First-principles data

crystal; symmetry; case; functional; remark; result; experiment
BaGe6Pt2Sr; Amm2, #38; [001] axis strained uniaxially by -1.5%; hybrid DFT (HSE06); -; lowest zone-centre optic mode frequency (negative when imaginary) 83.83 1/cm; -
AlLaSSe; Pm, #6; -0.8% isotropic strain within the (001) plane; HISS; -; lowest zone-centre optic mode frequency (negative when imaginary) 126.7 1/cm; -
ordered Sn0.125Ge0.625Si0.25; Cmm2, #35; +4.5% isotropic strain within the (001) plane; DFT (PBEsol); -; lowest zone-centre optic mode frequency (negative when imaginary) 67.90 1/cm; -
ordered Al2Se1.5S1.5; Cm, #8; [001] axis strained uniaxially by -1%; rVV10; -; lowest zone-centre optic mode frequency (negative when imaginary) 51.18 1/cm; -
Rh3Ru; Pm-3m, #221; lattice fixed to that of Rh3Co; PET-OMat-S (machine-learned potential); -; lowest zone-centre optic mode frequency (negative when imaginary) 181.8 1/cm; -
CHfMoN; P-6, #174; -; MACE-MPA-0 (machine-learned potential); -; lowest zone-centre optic mode frequency (negative when imaginary) 40.07 1/cm; -
Au4SnY; P6/mmm, #191; -; DFT (PBEsol); -; lowest zone-centre optic mode frequency (negative when imaginary) 25.71 1/cm; -
barium dicarbide; C2/m, #12; lattice fixed to that of CaC2; PET-MAD-S 1.6+D3(BJ) (machine-learned potential); doubtful: a control may not isolate what it is meant to, or may not be quite as described; lowest zone-centre optic mode frequency (negative when imaginary) 57.09 1/cm; -
infinite-layer CaCuO2; -; +3% isotropic strain within the (100) plane; DFT-LDA; -; lowest zone-centre optic mode frequency (negative when imaginary) 31.87 1/cm; -
germanium(II) selenide; R-3m, #166; -; r2SCAN+rVV10; -; lowest zone-centre optic mode frequency (negative when imaginary) 69.22 1/cm; -
CaAl2S4; R-3m; -; r2SCAN+D3(BJ); -; lowest zone-centre optic mode frequency (negative when imaginary) 58.66 1/cm; -
CuMg3Zn2; Amm2, #38; lattice fixed to that of AgMg3Zn2; hybrid DFT (HSE06); -; lowest zone-centre optic mode frequency (negative when imaginary) 66.29 1/cm; -
In2AlNSb2; I-4m2; -; MACE-MPA-0 (machine-learned potential); -; lowest zone-centre optic mode frequency (negative when imaginary) 47.30 1/cm; -
AgO2Sr; P4/mmm, #123; -; SevenNet-l3i5 (machine-learned potential); -; lowest zone-centre optic mode frequency (negative when imaginary) 85.65 1/cm; -
AgIr2Sn2; P-3m1; -; hybrid DFT (HSE06); -; lowest zone-centre optic mode frequency (negative when imaginary) 75.04 1/cm; -
TaB; Cmcm; +1.6% biaxial strain in the (001) plane; DFT (r2SCAN); -; lowest zone-centre optic mode frequency (negative when imaginary) 158.1 1/cm; -
half-Heusler YNiBi; F-43m; -1% biaxial strain in the (001) plane; DFT (r2SCAN); -; lowest zone-centre optic mode frequency (negative when imaginary) 147.7 1/cm; -
Ge2PbPt3Ti3; I-4m2, #119; -; PET-OMAD-S (machine-learned potential); -; lowest zone-centre optic mode frequency (negative when imaginary) 66.54 1/cm; -
Cd4Po2SSe; I-4, #82; -; DFT (r2SCAN); -; lowest zone-centre optic mode frequency (negative when imaginary) 30.72 1/cm; -
C40 vanadium disilicide; P6222, #180; [11-20] axis strained uniaxially by +2.4%; CHGNet 0.3.0 (machine-learned potential); -; lowest zone-centre optic mode frequency (negative when imaginary) 19.22 1/cm; -
BaSr4N2S2; C2/m; -; DFT (r2SCAN); -; lowest zone-centre optic mode frequency (negative when imaginary) 39.28 1/cm; -
La2YGe; P4/mmm; -; DFT (PBEsol); -; lowest zone-centre optic mode frequency (negative when imaginary) 56.39 1/cm; -
Al5P2As3; I-4m2; +2% biaxial strain in the (110) plane, other dimensions held; DFT (PBEsol); -; "lowest zone-centre optic mode frequency (negative when imaginary) 75.50 1/cm; relative permittivity ε_r (electronic contribution, averaged over directions) 9.195; mean long-wavelength refractive index 3.032"; -
As2Ga4PSb; P-42m, #111; -; DFT (r2SCAN); -; "lowest zone-centre optic mode frequency (negative when imaginary) 75.33 1/cm; κ_l,avg (300 K) 27.88 W/(m·K); phonon thermal conductivity κ_ph in the plane normal to c at 300 K 27.08 W/(m·K); c-axis lattice thermal conductivity at 300 K 29.46 W/(m·K); isotropic average of the lattice thermal conductivity tensor at 300 K in the absence of isotopic disorder 28.41 W/(m·K)"; -
N4Ti4Zr; I4/m, #87; -4.5% equibiaxial strain in (001), other strain components zero; DFT (PBEsol); -; lowest zone-centre optic mode frequency (negative when imaginary) 210.4 1/cm; -
ordered In0.2Ga0.8Sb; I-4m2, #119; -; DFT (PBEsol); -; "lowest zone-centre optic mode frequency (negative when imaginary) 36.27 1/cm; κ_l,avg (300 K) 12.30 W/(m·K); phonon thermal conductivity κ_ph in the plane normal to c at 300 K 14.17 W/(m·K); isotropic average of the lattice thermal conductivity tensor at 300 K in the absence of isotopic disorder 12.46 W/(m·K)"; In0.2Ga0.8Sb (alloy, F-43m): thermal conductivity 0.068 W/(cm K) (polycrystal, 300 K)
CdO3Sr2; I4/mmm, #139; -; DFT (r2SCAN); -; "lowest zone-centre optic mode frequency (negative when imaginary) 34.74 1/cm; relative permittivity ε_r (electronic contribution, averaged over directions) 4.246; mean long-wavelength refractive index 2.061"; -
eta-AuSn4; Ccce, #68; [001] axis strained uniaxially by -0.8%; PET-OMat-S (machine-learned potential); -; lowest zone-centre optic mode frequency (negative when imaginary) 32.16 1/cm; -
B2NP; P-4m2, #115; -; GFN1-xTB (tight binding); -; lowest zone-centre optic mode frequency (negative when imaginary) 232.3 1/cm; -
TaMo5; P-3m1; -; DFT (PBEsol); -; "lowest zone-centre optic mode frequency (negative when imaginary) 169.8 1/cm; phonon resistivity ρ_ph perpendicular to c at T = 300 K 4.846 uOhm cm; phonon-limited resistivity along the c axis at 300 K 4.680 uOhm cm; λ 0.294; mean free path of electrons at 300 K 16.21 nm"; -
AlBi2O6Sc; R-3, #148; -; DFT (PBEsol); -; "lowest zone-centre optic mode frequency (negative when imaginary) 96.20 1/cm; relative permittivity ε_r (electronic contribution, averaged over directions) 6.487; κ_l,avg (300 K) 3.339 W/(m·K); phonon thermal conductivity κ_ph in the plane normal to c at 300 K 3.268 W/(m·K); c-axis lattice thermal conductivity at 300 K 3.482 W/(m·K); isotropic average of the lattice thermal conductivity tensor at 300 K in the absence of isotopic disorder 3.339 W/(m·K)"; -
BCoLaN; P4/nmm, #129; -; hybrid DFT (HSE06); -; lowest zone-centre optic mode frequency (negative when imaginary) 111.3 1/cm; -